Computed values

At the DFT (r2SCAN) level, monoclinic calcium cerium plutonium nitride Ca₂Ce₃PuN₆ (space group C2/m) shows a plasma frequency of 0.91 eV, a rms Fermi velocity of 0.79 ×10⁵ m/s, a resistivity times mean free path of 54.1 ×10⁻¹⁶ Ω m², a lowest plasma frequency of 0.82 eV, a highest plasma frequency of 1.01 eV and a resistivity times mean free path along best axis of 38.4 ×10⁻¹⁶ Ω m².
At the DFT (r2SCAN) level, BaNiGe (space group Pnma) shows a plasma frequency of 1.87 eV, a rms Fermi velocity of 2.22 ×10⁵ m/s, a resistivity times mean free path of 34.8 ×10⁻¹⁶ Ω m², a lowest plasma frequency of 1.33 eV, a highest plasma frequency of 2.36 eV and a resistivity times mean free path along best axis of 25.1 ×10⁻¹⁶ Ω m².
According to DFT (r2SCAN), monoclinic Co-Pd-Al compound CoPd₂Al₈ (space group C2/m) has a plasma frequency of 4.58 eV, a rms Fermi velocity of 6.91 ×10⁵ m/s, a resistivity times mean free path of 17.7 ×10⁻¹⁶ Ω m², a lowest plasma frequency of 3.96 eV, a highest plasma frequency of 5.48 eV and a resistivity times mean free path along best axis of 13.3 ×10⁻¹⁶ Ω m².
According to DFT (r2SCAN), monoclinic Pd-Pt-Au compound Pd₂Pt₂Au₃ (space group C2/m) has a plasma frequency of 4.88 eV, a rms Fermi velocity of 4.89 ×10⁵ m/s, a resistivity times mean free path of 12.1 ×10⁻¹⁶ Ω m², a lowest plasma frequency of 4.04 eV, a highest plasma frequency of 5.60 eV and a resistivity times mean free path along best axis of 10.5 ×10⁻¹⁶ Ω m².
At the DFT (r2SCAN) level, orthorhombic vanadium carbide V₂C (space group Pnma) shows a plasma frequency of 2.01 eV, a rms Fermi velocity of 2.49 ×10⁵ m/s, a resistivity times mean free path of 32.9 ×10⁻¹⁶ Ω m², a lowest plasma frequency of 1.96 eV, a highest plasma frequency of 2.04 eV and a resistivity times mean free path along best axis of 30.7 ×10⁻¹⁶ Ω m².
According to DFT (r2SCAN), orthorhombic Ba-Ca-Pd compound BaCaPd₁₀ (space group Pmmm) has a plasma frequency of 4.12 eV, a rms Fermi velocity of 3.68 ×10⁵ m/s, a resistivity times mean free path of 11.4 ×10⁻¹⁶ Ω m², a lowest plasma frequency of 3.66 eV, a highest plasma frequency of 4.80 eV and a resistivity times mean free path along best axis of 7.89 ×10⁻¹⁶ Ω m².
At the DFT (r2SCAN) level, trigonal V-W-Cr compound V₂W₃Cr₄ (space group P-3m1) shows a plasma frequency of 4.18 eV, a rms Fermi velocity of 4.37 ×10⁵ m/s, a resistivity times mean free path of 14.3 ×10⁻¹⁶ Ω m², a lowest plasma frequency of 3.55 eV, a highest plasma frequency of 4.46 eV and a resistivity times mean free path along best axis of 12.7 ×10⁻¹⁶ Ω m².
According to DFT (r2SCAN), monoclinic Sr₄GeBi (space group C2/c) has a plasma frequency of 1.80 eV, a rms Fermi velocity of 4.66 ×10⁵ m/s, a resistivity times mean free path of 81.0 ×10⁻¹⁶ Ω m², a lowest plasma frequency of 0.39 eV, a highest plasma frequency of 3.05 eV and a resistivity times mean free path along best axis of 30.0 ×10⁻¹⁶ Ω m².